BaCa2SeO6 in R-3 by PET-OMat-S (machine-learned potential) => volume 14.8 Å³ per atom
Sc₄Ni₂In₃Si in Pmm2 by r²SCAN => volume 18.9 Å³ per atom